First-principles data

- La3Zn2Ga in No. 123: PBEsol volume of the unit cell (6 atoms) 151.4 Å³
- HfZrNb2Ge2 in No. 107: r2SCAN+SOC cell volume V 220.9 Å³, number of formula units Z 2
- NaTlCdF6 in No. 107: r2SCAN volume of the conventional unit cell (Z = 2) 237.4 Å³
- ordered LaAlSe1.5S0.5 in No. 6: HISS volume of the unit cell 188.2 Å³, number of atoms in the cell 8
- Pd2AlGa in P4/mmm: LDA volume of the unit cell 55.41 Å³, number of formula units Z 1
- zirconium silicate in No. 115: PBE cell volume V (6 atoms) 62.96 Å³
- AgAl2F7 in No. 2: r2SCAN unit cell volume 250.6 Å³, number of formula units Z 2, volume per atom 12.53 Å³
- Fe2Pt2Al in No. 12: MACE-MPA-0 (machine-learned potential) unit-cell volume 139.6 Å³, number of atoms in the cell 10
- cobalt monogermanide in No. 166: PBEsol unit-cell volume (hexagonal axes) 71.74 Å³, number of formula units Z 3
- MnCo2 in No. 164: r2SCAN unit cell volume 35.52 Å³, number of formula units Z 1
- Zr2Pd3Ag in No. 99: r2SCAN+SOC unit-cell volume 105.4 Å³, number of atoms in the cell 6
- magnesium tungstate in No. 15: r2SCAN+rVV10 cell volume 279.8 Å³, number of atoms in the cell 24, volume per atom 11.66 Å³